{"compound": "RePtS3Se", "space_group": "P3m1", "method": "LDA", "magnetic moment per formula unit [μB]": 0.00}
{"compound": "EuPS3", "space_group": "P2_1/c", "method": "r2SCAN", "magnetic moment per formula unit [μB]": 7.0}
{"compound": "CsRuCl6", "space_group": "R-3m", "method": "r2SCAN+rVV10", "magnetic moment per formula unit [μB]": 0.00}
{"compound": "Ga2BiTe4", "space_group": "P4/nnc", "method": "r2SCAN+rVV10", "magnetic moment per formula unit [μB]": 0.00}
{"compound": "Sr11TlTe12O48", "space_group": "P2", "method": "r2SCAN", "magnetic moment per formula unit [μB]": 0.00}
{"compound": "Ba2Cu3VS6", "space_group": "C2/c", "method": "HSE06", "magnetic moment per formula unit [μB]": 0.00}
{"compound": "MnBa2N3", "space_group": "Cmce", "method": "r2SCAN", "magnetic moment per formula unit [μB]": 0.00}
{"compound": "Al4Ru3Ni3Te2", "space_group": "P-4m2", "method": "HSE06", "magnetic moment per formula unit [μB]": 0.00}